Simulation summary

When Sr$_2$Cu$_3$O$_5$ (space group No. 71) ((001)-plane biaxial strain: -1.5%) is calculated with DFT-PBEsol (remark: doubtful), the energy relative to the unstrained cell is 3.875 meV/atom.
When Ti$_2$CrIr$_2$NiAl$_2$ (space group No. 115) (lattice fixed to that of Ti$_2$CrIr$_2$NiGa$_2$) is calculated with DFT-r2SCAN (remark: doubtful), the density of states within about 0.2 eV of the Fermi level is 0.475 states/eV per atom, the spin polarisation near the Fermi level is -12.51 %, the largest spin moment on one atom is 2.295 μB and the orbital moment of the most magnetic element is 0.036 μB.
We ran AM05 on stannite Cu2ZnGeSe4 (space group I-42m) and found that its formation energy is -0.34 eV/atom.
We ran r²SCAN+rVV10 on NaBi2US6 (space group R3) and found that its site moments (U) is 1.20 μB.
When a platinum substitutional on zirconium (PtZr) in m-zirconium dioxide (in the growth regime where the defect forms most readily) is calculated with r²SCAN with HSE06 band edges, the formation energy with Fermi level at valence band top (charge 0) is 1.59 eV, the formation energy with Fermi level at valence band top (charge -1) is 4.97 eV, the formation energy with Fermi level at valence band top (charge -2) is 7.46 eV, the formation energy with Fermi level at valence band top (charge -3) is 12.38 eV and the formation energy with Fermi level at valence band top (charge -4) is 16.36 eV.
When defect chalcopyrite zinc thiogallate is calculated with DFT-r2SCAN, the net magnetic moment is 0.00 μB/atom.
When the rubidium magnesium phosphate(001) surface (space group No. 62) (O termination above Rb, from the bulk band edges) is calculated with DFT-HSE06, the surface ionization energy is 6.50 eV.
We ran DFT-r2SCAN on Sr$_4$Rh$_4$PbSi$_3$ (space group No. 107) and found that its lowest optical phonon at the zone centre (negative if imaginary) is 76.95 cm⁻¹.
We ran DFT-r2SCAN on La$_3$PdC (space group No. 12) and found that its colour CIELAB (L*) is 76, its colour CIELAB (a*) is -1, its colour CIELAB (b*) is 3 and its colour CIELAB (C*) is 3.
We ran DFT-r2SCAN on the (001) surface of BiPd2Te3 (space group P21) (slab: large) and found that its adsorption energy of O by r2SCAN is 1.69 eV, its adsorption energy of CO by r2SCAN is -0.52 eV and its adsorption energy of O less that of CO by r2SCAN is 2.211 eV.
We ran r²SCAN + spin-orbit coupling on holes in Ca2Nb2O7 (space group C2/m) and found that its Seebeck coefficient at 900 K (doping 1e+18 per cm³) is 885 μV/K, its Seebeck coefficient at 900 K (doping 1e+19 per cm³) is 686 μV/K, its Seebeck coefficient at 900 K (doping 1e+20 per cm³) is 488 μV/K and its Seebeck coefficient at 900 K (doping 1e+21 per cm³) is 291 μV/K.
When a cubic BaF$_2$ (111)/monoclinic PbTi$_3$O$_7$ (100) stack, lattice match 2 is calculated with r²SCAN+rVV10, the work of separation is 0.604 J/m², the shortest distance across is 1.95 Å and the interface dipole is 0.246 eV.
When BaPb$_2$HgF$_8$ (space group No. 47) is calculated with DFT-r2SCAN, the mean Bader charge (Ba) is 1.72 e, the mean Bader charge (Pb) is 1.62 e, the mean Bader charge (Hg) is 1.36 e and the mean Bader charge (F) is -0.79 e.
We ran r²SCAN+rVV10 with HSE06 band edges on an aluminum substitutional on hafnium (AlHf) in Ba$_2$HfSe$_2$S$_2$ (space group No. 139) (in the growth regime where the defect forms most readily) (remark: further charges may be stable) and found that its formation energy with Fermi level at valence band top (charge 0) is 1.14 eV and its formation energy with Fermi level at valence band top (charge -1) is 1.56 eV.
When AgScS$_2$ (space group No. 164) is calculated with DFT-r2SCAN, the vibrational free energy (50 K) is 32 meV/atom, the vibrational free energy (100 K) is 27 meV/atom, the vibrational free energy (200 K) is 7 meV/atom, the vibrational free energy (298 K) is -25 meV/atom, the vibrational free energy (600 K) is -162 meV/atom and the vibrational free energy (1000 K) is -404 meV/atom.
When Au3ScO6 (space group P-1) (at 300 K) is calculated with DFT-r2SCAN, the frequency below which heat is carried (50%) is 59 cm-1 and the frequency below which heat is carried (90%) is 152 cm-1.